DFT results

formula	space group	theory	result
NiRu2Rh2	C2/c	r2SCAN	formation energy relative to the convex hull 72 meV/atom; cohesive energy 5.56 eV per atom; total DOS at the Fermi energy 1.13 per eV per atom; bare Sommerfeld coefficient 13.30 mJ/(mol K²); mass density 11.86 g/cm³
Sn₂BiTe	I4₁/amd	r²SCAN+rVV10	formation energy relative to the convex hull 63 meV/atom; cohesive energy 3.07 eV per atom; total DOS at the Fermi energy 0.46 per eV per atom; bare Sommerfeld coefficient 4.36 mJ/(mol K²); mass density 7.68 g/cm³; ΔHf (incl. SOC) -0.068 eV per atom